cubic perovskite BaZrO3 by revTPSS → volume of the unit cell (5 atoms) 74.55 Å³
intermetallic LiNiGa2 [Fm-3m] by r²SCAN → unit cell volume 199.0 Å³, number of atoms in the cell 16
strontium neptunium vanadium oxide (SrNpVO6) [P312] by r²SCAN+U → volume of the conventional unit cell (9 atoms) 131.2 Å³, volume per atom 14.58 Å³
HgAg2SiTe4 [I-42m] by r²SCAN → cell volume (16 atoms) 505.7 Å³
CdZnTeSe [R3m] by GGA-PBEsol → cell volume (hexagonal axes) 336.7 Å³, number of formula units Z 3
intermetallic Sc3Zr2Ag [P4/mmm] by r²SCAN → unit cell volume 135.1 Å³, number of atoms in the cell 6, volume per atom 22.51 Å³
intermetallic Cs2RhPb4 [I4/mcm] by r²SCAN → volume of the conventional unit cell 1212 Å³, number of atoms in the cell 28, volume per atom 43.30 Å³
hafnium manganese phosphide (Hf3MnP4) [P3m1] by r²SCAN → unit cell volume 130.9 Å³, number of formula units Z 1
gallium aluminum arsenide (GaAl2As3) [P3m1] by r²SCAN → volume of the unit cell 137.0 Å³, number of formula units Z 1, volume per atom 22.83 Å³
magnesium zinc oxide (Mg3ZnO4) [Pmmm] by rigid-ion Morse (force field) → unit cell volume 75.27 Å³, number of formula units Z 1, volume per atom 9.408 Å³
Ag2SiS3 [Cmc21] by HSE → unit cell volume 518.3 Å³, number of atoms in the cell 24
scandium gallium silicide (Sc3GaSi2) [Immm] by PET-OMat-S (machine-learned potential) → volume of the unit cell (Z = 2) 226.2 Å³, volume per atom 18.85 Å³
ZrN [P63/mmc] by PET-MAD-S 1.6 (machine-learned potential) → unit cell volume (Z = 2) 48.07 Å³
InGaAlP3 [Imm2] by GGA-PBEsol → volume of the conventional unit cell (Z = 2) 262.5 Å³
Pb6SiSe8 [F-43m] by GGA-PBEsol → unit cell volume 2276 Å³, number of formula units Z 4, volume per atom 37.94 Å³
iron iridium hydride (Fe2IrH6) [P21/c] by r²SCAN → volume of the unit cell 138.4 Å³, number of atoms in the cell 18
Mo [P63/mmc] by PET-MAD-S 1.6 (machine-learned potential) → unit-cell volume (2 atoms) 32.07 Å³, volume per atom 16.04 Å³
In6LuScO2 [Fm-3m] by HSEsol → unit cell volume (40 atoms) 824.4 Å³
nickel aluminum oxide (Ni2AlO4) [Fd-3m] by GGA-PBE → cell volume V 544.4 Å³, number of atoms in the cell 56
cesium copper scandium bromide (CsCuScBr6) [P1] by r²SCAN+rVV10 → volume of the conventional unit cell 280.1 Å³, number of atoms in the cell 9, volume per atom 31.12 Å³
SnGe3RuP4 [P1] by GGA-PBEsol → volume of the unit cell 168.8 Å³, number of formula units Z 1
Ag4ZnIn [C2/m] by r²SCAN → cell volume 210.7 Å³, number of formula units Z 2
intermetallic NbMn [Pm-3m] by HSE → unit-cell volume (Z = 1) 28.17 Å³
CeAgNSe [P4/nmm] by r²SCAN → conventional cell volume (Z = 2) 151.6 Å³, volume per atom 18.95 Å³
cadmium manganese sulfide (CdMnS2) [Cm] by PET-OMat-S (machine-learned potential) → cell volume 192.9 Å³, number of formula units Z 2
CaAsO3 [Fm-3m] by GGA-PBEsol → volume of the conventional unit cell 467.0 Å³, number of atoms in the cell 40
intermetallic ScZr5 [Cm] by GGA-PBEsol → unit cell volume 269.9 Å³, number of formula units Z 2, volume per atom 22.50 Å³
Ba2MnGe2O7 [P-421m] by r²SCAN → cell volume V 400.3 Å³, number of atoms in the cell 24
intermetallic Au2AgIn [Pmm2] by GGA-PBEsol → cell volume 72.30 Å³, number of atoms in the cell 4, volume per atom 18.08 Å³
ordered Cd0.375Zn0.625Te [R3m] by GGA-PBEsol → unit cell volume (hexagonal axes, 48 atoms) 1451 Å³, volume per atom 30.23 Å³
Ac2MgSiO6 [Cmc21] by r²SCAN → volume of the unit cell 593.6 Å³, number of atoms in the cell 40
calcium iron nickel silicide (CaFeNiSi2) [I-4m2] by r²SCAN → volume of the conventional unit cell (10 atoms) 149.7 Å³